Simulation summary

DFT-PBEsol gives gold (I4/mmm, #139) a cell volume V of 34.73 Å³ and a number of atoms in the cell of 2.

r²SCAN+rVV10 gives Ag2HfGeO5 (P21/c) a cell volume V of 941.8 Å³, a number of formula units Z of 8 and a volume per atom of 13.08 Å³.

DFT (LDA) predicts that Ge2Sn (P3m1, #156) has a cell volume V (Z = 2) of 152.8 Å³.

DFT (r2SCAN) gives Cu3Ti2TaO8 (P2/m, #10) a cell volume V (Z = 1) of 179.2 Å³.

BLYP gives Mn3Si (Fm-3m) a cell volume V (16 atoms) of 187.0 Å³.

PET-OMat-S (machine-learned potential) gives Zr3Sb (I-4, #82) a cell volume V of 743.1 Å³ and a number of formula units Z of 8.

PET-OMat-S (machine-learned potential) gives Pb2MoWO8 (I-4) a cell volume V of 375.4 Å³ and a number of formula units Z of 2.

PET-OMAD-S (machine-learned potential) gives Pt3In2 (P63/mmc, #194) a cell volume V of 370.1 Å³ and a number of formula units Z of 4.

r²SCAN+U predicts that manganese(II) phosphate fluoride (C2/c, #15) has a cell volume V (64 atoms) of 768.0 Å³ and a volume per atom of 12.00 Å³.

r²SCAN+rVV10 predicts that Sc2SbSe2 (R-3m, #166) has a cell volume V (hexagonal axes) of 387.3 Å³ and a number of formula units Z of 3.

MS-B86bl gives NbAl (P21/m, #11) a cell volume V (4 atoms) of 67.06 Å³.

PET-OMat-S (machine-learned potential) predicts that Ti3MoCuNi (I4/mmm) has a cell volume V (Z = 4) of 352.4 Å³ and a volume per atom of 14.68 Å³.

rigid-ion Morse (force field) gives ZnAl2GeO6 (R3, #146) a cell volume V (hexagonal axes) of 269.9 Å³ and a number of atoms in the cell of 30.

PET-OMAD-S (machine-learned potential) predicts that Ba2MgAgAl4 (C2/m, #12) has a cell volume V of 436.7 Å³ and a number of formula units Z of 2.

MACE-MPA-0 (machine-learned potential) gives ordered Sn0.5Ge0.5Se0.5Te0.5 (R3m, #160) a cell volume V (hexagonal axes, 12 atoms) of 343.5 Å³.

r²SCAN+rVV10 predicts that tungsten dichloride dioxide (Pmc21, #26) has a cell volume V of 235.1 Å³ and a number of atoms in the cell of 10.